We ran r2SCAN+SOC on Ca₃Co₄Sn₄ (I4̄3m, no. 217) and found that its orbital moments (spins along a, Co) is 0.079 μB. We ran r2SCAN+SOC on CrTa₁₄Ti (Cmmm, no. 65) and found that its orbital moments (spins along a, Cr) is -0.127 μB and its orbital moments (spins along b, Cr) is -0.126 μB. When quaternary Heusler AlCoFeV is calculated with r2SCAN+SOC, the orbital moments (spins along c, Co) is 0.040 μB and the orbital moments (spins along a, Co) is 0.037 μB. When ZrTiFe4 (F-43m) is calculated with r2SCAN+SOC, the orbital moments (spins along a, Zr) is -0.010 μB, the orbital moments (spins along a, Ti) is -0.020 μB and the orbital moments (spins along a, Fe) is 0.036 μB. When Hf3Fe2Rh (P4/mmm) is calculated with r2SCAN+SOC, the orbital moments (spins along c, Fe) is 0.026 μB, the orbital moments (spins along c, Rh) is 0.006 μB and the orbital moments (spins along a, Rh) is -0.006 μB. When Co₂NV₄ (Fd3̄m, no. 227) is calculated with r2SCAN+SOC, the orbital moments (spins along a, Co) is 0.049 μB. When Fe₃GeSc₂ (P6₃/mmc, no. 194) is calculated with r2SCAN+SOC, the orbital moments (spins along c, Sc) is -0.003 μB and the orbital moments (spins along a, Sc) is -0.001 μB. When CuCd2F8 (C2/m) is calculated with r2SCAN+SOC, the orbital moments (spins along [0.53 0 1], Cu) is 0.026 μB and the orbital moments (spins along b, Cu) is 0.025 μB. We ran r2SCAN+SOC on Ti2VRu (P4/mmm) and found that its orbital moments (spins along c, V) is -0.022 μB and its orbital moments (spins along a, V) is -0.021 μB. We ran r2SCAN+SOC on Co₂GaSc₂ (Immm, no. 71) and found that its orbital moments (spins along b, Sc) is -0.003 μB and its orbital moments (spins along b, Co) is 0.042 μB. We ran r2SCAN+SOC on CoNi₇ (P6̄m2, no. 187) and found that its orbital moments (spins along c, Co) is 0.080 μB and its orbital moments (spins along a, Co) is 0.078 μB. When CaGe₃V (P6₃/mmc, no. 194) is calculated with r2SCAN+SOC, the orbital moments (spins along [210], V) is -0.010 μB and the orbital moments (spins along c, V) is -0.008 μB. When Zr3Fe2Co (P4/mmm) is calculated with r2SCAN+SOC, the orbital moments (spins along c, Co) is 0.050 μB and the orbital moments (spins along a, Co) is 0.050 μB. We ran r2SCAN+SOC on ZrCoRuSn (F-43m) and found that its orbital moments (spins along c, Co) is 0.049 μB and its orbital moments (spins along a, Co) is 0.048 μB. When Al₃HfNi₁₂ (P4/mmm, no. 123) is calculated with r2SCAN+SOC, the orbital moments (spins along c, Hf) is -0.002 μB and the orbital moments (spins along a, Hf) is -0.002 μB. When CaCuO₂ (C2/m, no. 12) is calculated with r2SCAN+SOC, the orbital moments (spins along b, Cu) is 0.024 μB and the orbital moments (spins along [0.24 0 1], Cu) is 0.023 μB. We ran r2SCAN+SOC on LaNiPt₂ (R3̄m, no. 166) and found that its orbital moments (spins along a, Pt) is 0.023 μB. When Cl₆CsCuIn (C2, no. 5) is calculated with r2SCAN+SOC, the orbital moments (spins along [0.91 0 1], Cu) is 0.025 μB and the orbital moments (spins along b, Cu) is 0.026 μB. When Co4Ni4Pt5 (I4/m) is calculated with r2SCAN+SOC, the orbital moments (spins along a, Co) is 0.071 μB. When MnTaS4 (C2/m) is calculated with r2SCAN+SOC, the orbital moments (spins along b, Ta) is -0.021 μB. We ran r2SCAN+SOC on Fe₈Hf₃Sn (R3m, no. 160) and found that its orbital moments (spins along c, Sn) is 0.004 μB. We ran r2SCAN+SOC on Fe₂Mg₃Sc₂ (Cmmm, no. 65) and found that its orbital moments (spins along c, Sc) is -0.002 μB. We ran r2SCAN+SOC on CrFSe₂Si (P4/mmm, no. 123) and found that its orbital moments (spins along c, Cr) is -0.024 μB. When CrFe₄Pd (F4̄3m, no. 216) is calculated with r2SCAN+SOC, the orbital moments (spins along a, Cr) is -0.012 μB, the orbital moments (spins along a, Fe) is 0.034 μB and the orbital moments (spins along a, Pd) is 0.032 μB. When Co₆Nb₄Ta₃ (R3̄m, no. 166) is calculated with r2SCAN+SOC, the orbital moments (spins along b, Co) is 0.067 μB. When CFe₄Ge₂Mn₂ (Fmmm, no. 69) is calculated with r2SCAN+SOC, the orbital moments (spins along b, C) is 0.001 μB. We ran r2SCAN+SOC on Fe₂FrS₃ (Cmcm, no. 63) and found that its orbital moments (spins along [1 0.54 0], Fe) is 0.033 μB and its orbital moments (spins along [−0.79 1 0], Fe) is 0.033 μB. When Co₂LaMn (Pmmn, no. 59) is calculated with r2SCAN+SOC, the orbital moments (spins along a, Co) is 0.078 μB and the orbital moments (spins along c, Co) is 0.060 μB. When CrIr₂Ni₂ (Immm, no. 71) is calculated with r2SCAN+SOC, the orbital moments (spins along c, Cr) is 0.072 μB and the orbital moments (spins along c, Ir) is 0.000 μB. We ran r2SCAN+SOC on AgMnF4 (P21/c) and found that its orbital moments (spins along b, Ag) is 0.003 μB, its orbital moments (spins along b, Mn) is -0.019 μB, its orbital moments (spins along [0.18 0 1], Ag) is 0.005 μB and its orbital moments (spins along [0.18 0 1], Mn) is -0.014 μB. When AlHf₂V (P4/mmm, no. 123) is calculated with r2SCAN+SOC, the orbital moments (spins along a, Hf) is -0.020 μB and the orbital moments (spins along a, V) is -0.086 μB. When Cl₆NaScV (P3̄1c, no. 163) is calculated with r2SCAN+SOC, the orbital moments (spins along c, V) is -0.024 μB and the orbital moments (spins along [1 −1 0], V) is -0.024 μB.